First-principles data

Crystal & Symmetry & System & Functional & Remark & Result \\
\hline
TaCoSr2O6 & Fm-3m & holes in the valence band & r2SCAN+U + spin-orbit coupling & - & Seebeck coefficient at 600 K and a carrier concentration of 1e+18 cm⁻³ 902 μV/K; Seebeck coefficient at 600 K and a carrier concentration of 1e+19 cm⁻³ 704 μV/K; Seebeck coefficient at 600 K and a carrier concentration of 1e+20 cm⁻³ 506 μV/K; Seebeck coefficient at 600 K and a carrier concentration of 1e+21 cm⁻³ 309 μV/K \\
orthorhombic distrontium silicide & - & electrons as charge carriers & HSE06 + spin-orbit coupling & - & Seebeck coefficient at 600 K and a carrier concentration of 1e+18 cm⁻³ -444 μV/K; Seebeck coefficient at 600 K and a carrier concentration of 1e+19 cm⁻³ -253 μV/K; Seebeck coefficient at 600 K and a carrier concentration of 1e+20 cm⁻³ -108 μV/K; Seebeck coefficient at 600 K and a carrier concentration of 1e+21 cm⁻³ -79 μV/K \\
lithium triniobate & C2/c & holes in the valence band & HSE06 + spin-orbit coupling & - & Seebeck coefficient at 600 K and a carrier concentration of 1e+18 cm⁻³ 760 μV/K; Seebeck coefficient at 600 K and a carrier concentration of 1e+19 cm⁻³ 562 μV/K; Seebeck coefficient at 600 K and a carrier concentration of 1e+20 cm⁻³ 366 μV/K; Seebeck coefficient at 600 K and a carrier concentration of 1e+21 cm⁻³ 183 μV/K \\
AuLaBaS3 & Cmcm & electrons as charge carriers & r2SCAN + spin-orbit coupling & - & Seebeck coefficient at 600 K and a carrier concentration of 1e+18 cm⁻³ -631 μV/K; Seebeck coefficient at 600 K and a carrier concentration of 1e+19 cm⁻³ -433 μV/K; Seebeck coefficient at 600 K and a carrier concentration of 1e+20 cm⁻³ -242 μV/K; Seebeck coefficient at 600 K and a carrier concentration of 1e+21 cm⁻³ -86 μV/K \\
HfO2 & P42/nmc & electrons & r2SCAN + spin-orbit coupling & - & Seebeck coefficient at 600 K and a carrier concentration of 1e+18 cm⁻³ -645 μV/K; Seebeck coefficient at 600 K and a carrier concentration of 1e+19 cm⁻³ -447 μV/K; Seebeck coefficient at 600 K and a carrier concentration of 1e+20 cm⁻³ -256 μV/K; Seebeck coefficient at 600 K and a carrier concentration of 1e+21 cm⁻³ -116 μV/K \\
Ga3Ir & P4_2/mnm & holes in the valence band & r2SCAN + spin-orbit coupling & The undoped crystal's own electrons and holes change the coefficient by 10 μV/K or more up to 10²⁰ per cm³ at 300 K, up to 10²⁰ at 600 K and up to 10²¹ at 900 K, and the second set's often at heavier doping and lower temperature too. Those values, of which some even have their sign reversed, hang on the gap, and on giving electrons and holes the same relaxation time. HSE06 gives these bands no gap & Seebeck coefficient at 600 K and a carrier concentration of 1e+18 cm⁻³ 11 μV/K; Seebeck coefficient at 600 K and a carrier concentration of 1e+19 cm⁻³ 26 μV/K; Seebeck coefficient at 600 K and a carrier concentration of 1e+20 cm⁻³ 136 μV/K; Seebeck coefficient at 600 K and a carrier concentration of 1e+21 cm⁻³ 130 μV/K \\
Ag2SiS3 & Cc & electrons as charge carriers & HSE06 + spin-orbit coupling & - & Seebeck coefficient at 600 K and a carrier concentration of 1e+18 cm⁻³ -401 μV/K; Seebeck coefficient at 600 K and a carrier concentration of 1e+19 cm⁻³ -211 μV/K; Seebeck coefficient at 600 K and a carrier concentration of 1e+20 cm⁻³ -70 μV/K \\
SrLa2O4 & Cmcm & holes & HSE06 + spin-orbit coupling & - & Seebeck coefficient at 600 K and a carrier concentration of 1e+18 cm⁻³ 795 μV/K; Seebeck coefficient at 600 K and a carrier concentration of 1e+19 cm⁻³ 597 μV/K; Seebeck coefficient at 600 K and a carrier concentration of 1e+20 cm⁻³ 398 μV/K; Seebeck coefficient at 600 K and a carrier concentration of 1e+21 cm⁻³ 200 μV/K \\
paraelectric SbSI & Pnma & holes & r2SCAN + spin-orbit coupling & - & Seebeck coefficient at 600 K and a carrier concentration of 1e+18 cm⁻³ 723 μV/K; Seebeck coefficient at 600 K and a carrier concentration of 1e+19 cm⁻³ 525 μV/K; Seebeck coefficient at 600 K and a carrier concentration of 1e+20 cm⁻³ 329 μV/K; Seebeck coefficient at 600 K and a carrier concentration of 1e+21 cm⁻³ 150 μV/K \\
LiBrO4·3H2O & P6_3mc & electrons as charge carriers & r2SCAN + spin-orbit coupling & - & Seebeck coefficient at 600 K and a carrier concentration of 1e+18 cm⁻³ -574 μV/K; Seebeck coefficient at 600 K and a carrier concentration of 1e+19 cm⁻³ -377 μV/K; Seebeck coefficient at 600 K and a carrier concentration of 1e+20 cm⁻³ -190 μV/K; Seebeck coefficient at 600 K and a carrier concentration of 1e+21 cm⁻³ -53 μV/K \\
Na2TeO3 & P21/c & electrons & r2SCAN + spin-orbit coupling & - & Seebeck coefficient at 600 K and a carrier concentration of 1e+18 cm⁻³ -673 μV/K; Seebeck coefficient at 600 K and a carrier concentration of 1e+19 cm⁻³ -475 μV/K; Seebeck coefficient at 600 K and a carrier concentration of 1e+20 cm⁻³ -280 μV/K; Seebeck coefficient at 600 K and a carrier concentration of 1e+21 cm⁻³ -106 μV/K \\
Bi6SeO12 & R-3 & electrons as charge carriers & HSE06 + spin-orbit coupling & - & Seebeck coefficient at 600 K and a carrier concentration of 1e+18 cm⁻³ -659 μV/K; Seebeck coefficient at 600 K and a carrier concentration of 1e+19 cm⁻³ -460 μV/K; Seebeck coefficient at 600 K and a carrier concentration of 1e+20 cm⁻³ -262 μV/K; Seebeck coefficient at 600 K and a carrier concentration of 1e+21 cm⁻³ -77 μV/K \\
AlBiBaS4 & P2_1/m & holes in the valence band & r2SCAN + spin-orbit coupling & - & Seebeck coefficient at 600 K and a carrier concentration of 1e+18 cm⁻³ 696 μV/K; Seebeck coefficient at 600 K and a carrier concentration of 1e+19 cm⁻³ 498 μV/K; Seebeck coefficient at 600 K and a carrier concentration of 1e+20 cm⁻³ 301 μV/K; Seebeck coefficient at 600 K and a carrier concentration of 1e+21 cm⁻³ 119 μV/K \\
Mg3PN & P4/mbm & electrons & HSE06 + spin-orbit coupling & - & Seebeck coefficient at 600 K and a carrier concentration of 1e+18 cm⁻³ -525 μV/K; Seebeck coefficient at 600 K and a carrier concentration of 1e+19 cm⁻³ -330 μV/K; Seebeck coefficient at 600 K and a carrier concentration of 1e+20 cm⁻³ -157 μV/K; Seebeck coefficient at 600 K and a carrier concentration of 1e+21 cm⁻³ -61 μV/K \\
strontium azide & Fddd & electrons as charge carriers & HSE06 + spin-orbit coupling & - & Seebeck coefficient at 600 K and a carrier concentration of 1e+18 cm⁻³ -574 μV/K; Seebeck coefficient at 600 K and a carrier concentration of 1e+19 cm⁻³ -377 μV/K; Seebeck coefficient at 600 K and a carrier concentration of 1e+20 cm⁻³ -190 μV/K; Seebeck coefficient at 600 K and a carrier concentration of 1e+21 cm⁻³ -65 μV/K \\
SnMg4Ge & R-3m & electrons as charge carriers & HSE06 + spin-orbit coupling & - & Seebeck coefficient at 600 K and a carrier concentration of 1e+18 cm⁻³ -89 μV/K; Seebeck coefficient at 600 K and a carrier concentration of 1e+19 cm⁻³ -207 μV/K; Seebeck coefficient at 600 K and a carrier concentration of 1e+20 cm⁻³ -194 μV/K; Seebeck coefficient at 600 K and a carrier concentration of 1e+21 cm⁻³ -80 μV/K \\